Simulation summary

Fe3CoPdMn [P3m1] by DFT (PBEsol) => magnetization M 2.05 μ_B/atom
DyAsO4 [I41/amd] by HSE06 hybrid DFT (remark: 4f moments left out) => magnetization M 0.00 μ_B/atom
MnAu4Al2 intermetallic [I4/mmm] by r2SCAN meta-GGA => magnetization M 0.00 μ_B/atom
ZnCrF6 (zinc chromium fluoride) [R-3], -2.4% axial strain in the [0001] direction by HISS => magnetization M 0.25 μ_B/atom
BeZnGe2As4 [I-4] by r2SCAN meta-GGA => magnetization M 0.00 μ_B/atom
CsRbCo2Cl6 (cesium rubidium cobalt chloride) [C2/c] by r2SCAN+U+rVV10 => magnetization M 0.00 μ_B/atom
MgV2P2O10 [C2/m], +2% strain along [010], no Poisson relaxation by DFT (PBEsol) => magnetization M 0.13 μ_B/atom
Cs2CaV2O7 (cesium calcium vanadium oxide) [I4/mmm] by PBE+U => magnetization M 0.00 μ_B/atom
Sr2YNpO6 (strontium yttrium neptunium oxide) [P21/c] by r2SCAN+U => magnetization M 0.00 μ_B/atom
CrRu5Al4 intermetallic [P4/mmm], (110) surface, 8.4 Å thick layer by r2SCAN+rVV10 => magnetization M 0.22 μ_B/atom
Ba4ZnScRuMoO12 [Pmmn] by HSE06+D3 => magnetization M 0.00 μ_B/atom
LaCr4Se8 (lanthanum chromium selenide) [R-3m] by r2SCAN meta-GGA => magnetization M 0.85 μ_B/atom
fcc Fe [Fm-3m] by r2SCAN+SOC => magnetization M 2.83 μ_B/atom; vs experiment: Fe (fcc, Fm-3m): saturation moment per atom = 2.5 μB (film, metastable fcc, epitaxial, high-spin, lattice constant 3.65 A)
RbKMnF4 (rubidium potassium manganese fluoride) [I4mm] by r2SCAN+U => magnetization M 0.00 μ_B/atom
MnCo2GaC (manganese cobalt gallium carbide) [P4/mmm] by r2SCAN meta-GGA => magnetization M 0.00 μ_B/atom
WMoCr intermetallic [P3m1] by r2SCAN meta-GGA => magnetization M 0.08 μ_B/atom
KC3O5N4H [P21/c] by r2SCAN meta-GGA => magnetization M 0.00 μ_B/atom
Ni2FeSbO6 [R3] by r2SCAN+U => magnetization M 0.00 μ_B/atom
MnGeO4 [P42/m] by r2SCAN meta-GGA => magnetization M 0.00 μ_B/atom
Rh3Pt3Sn2Bi4 intermetallic [C2/m] by r2SCAN+rVV10 => magnetization M 0.00 μ_B/atom
yttrium chromate(V) [I41/amd] by PBE+U => magnetization M 0.17 μ_B/atom
K3Sc2TiTe6 [C2/m] by r2SCAN+rVV10 => magnetization M 0.00 μ_B/atom
SrRuFeO6 (strontium ruthenium iron oxide) [P-31c], biaxially strained by -3% in the (0001) plane by PBEsol+SOC (remark: doubtful: the cells may be in different spin or electronic states, so their differences needn't come from the stated change) => magnetization M 0.37 μ_B/atom
V2Ti2O7 (vanadium titanium oxide) [C2/m] by r2SCAN+D3(BJ)-ATM => magnetization M 0.36 μ_B/atom